First-principles data

Sc2Mo2C3 [C2/m], (001) surface, 5.2 Å thick layer / PBEsol+DMFT / Sommerfeld constant: 11.396 mJ/(mol K²)